Calculations on Ni3Pt4Zn (I4/mmm) with r²SCAN yield an Im ε_inter at ħω = 3 eV of 13 and an Im ε_inter at ħω = 5 eV of 5.5.
With r²SCAN, we obtain for Mg4Au5Ga (P4/mmm) an Im ε_inter at ħω = 0.5 eV of 103, an Im ε_inter at ħω = 0.75 eV of 59, an Im ε_inter at ħω = 1 eV of 36, an Im ε_inter at ħω = 1.25 eV of 33, an Im ε_inter at ħω = 1.5 eV of 34 and an Im ε_inter at ħω = 2 eV of 16.
Calculations on Ca5IrAu2 (Pbam) with r²SCAN yield an Im ε_inter at ħω = 0.5 eV of 62, an Im ε_inter at ħω = 0.75 eV of 46, an Im ε_inter at ħω = 1 eV of 34, an Im ε_inter at ħω = 1.25 eV of 25, an Im ε_inter at ħω = 1.5 eV of 17 and an Im ε_inter at ħω = 2 eV of 12.
Calculations on ordered CuIn1.5Ga4.5 (Immm) with r²SCAN yield an Im ε_inter at ħω = 0.5 eV of 218, an Im ε_inter at ħω = 0.75 eV of 130, an Im ε_inter at ħω = 1 eV of 96, an Im ε_inter at ħω = 1.25 eV of 64, an Im ε_inter at ħω = 1.5 eV of 57 and an Im ε_inter at ħω = 2 eV of 30.
With r²SCAN, we obtain for Zr3Rh (P4/mmm) an Im ε_inter at ħω = 0.5 eV of 94, an Im ε_inter at ħω = 0.75 eV of 59, an Im ε_inter at ħω = 1 eV of 41, an Im ε_inter at ħω = 1.25 eV of 35, an Im ε_inter at ħω = 1.5 eV of 33 and an Im ε_inter at ħω = 2 eV of 25.
Calculations on ScZnSi (P63/mmc) with r²SCAN yield an Im ε_inter at ħω = 3 eV of 14 and an Im ε_inter at ħω = 5 eV of 11.
With r²SCAN, we obtain for CaSc2Pt2 (I4/mmm) an Im ε_inter at ħω = 0.5 eV of 49, an Im ε_inter at ħω = 0.75 eV of 34, an Im ε_inter at ħω = 1 eV of 19, an Im ε_inter at ħω = 1.25 eV of 17, an Im ε_inter at ħω = 1.5 eV of 16 and an Im ε_inter at ħω = 2 eV of 13.
Calculations on Pt6In5B2 (P-62m) with r²SCAN yield an Im ε_inter at ħω = 0.5 eV of 42, an Im ε_inter at ħω = 0.75 eV of 34, an Im ε_inter at ħω = 1 eV of 26, an Im ε_inter at ħω = 1.25 eV of 29, an Im ε_inter at ħω = 1.5 eV of 23 and an Im ε_inter at ħω = 2 eV of 15.
With r²SCAN, we obtain for Ba2PtAg3 (Fmmm) an Im ε_inter at ħω = 0.5 eV of 13, an Im ε_inter at ħω = 0.75 eV of 12, an Im ε_inter at ħω = 1 eV of 11, an Im ε_inter at ħω = 1.25 eV of 17, an Im ε_inter at ħω = 1.5 eV of 15 and an Im ε_inter at ħω = 2 eV of 12.
Calculations on Sr2Ag3In2 (Cmcm) with r²SCAN yield an Im ε_inter at ħω = 3 eV of 11 and an Im ε_inter at ħω = 5 eV of 3.1.
With r²SCAN, we obtain for Sc3MgAl2 (P4/mmm) an Im ε_inter at ħω = 3 eV of 10 and an Im ε_inter at ħω = 5 eV of 6.7.
With r²SCAN, we obtain for Ba2RhAuZn6 (Fm-3m) an Im ε_inter at ħω = 0.5 eV of 11, an Im ε_inter at ħω = 0.75 eV of 31, an Im ε_inter at ħω = 1 eV of 11, an Im ε_inter at ħω = 1.25 eV of 4.6, an Im ε_inter at ħω = 1.5 eV of 7.1 and an Im ε_inter at ħω = 2 eV of 15.